Computed values

At the DFT (PBEsol) level, ordered Cs1.5K0.5NaAs (C2/m, no. 12) (remark: doubtful: the cell and its end members may not have kept one structure) shows a formation energy referenced to the R-3m phases of Cs3Na3As2 and Cs3K3As2 of -9.894 meV per atom.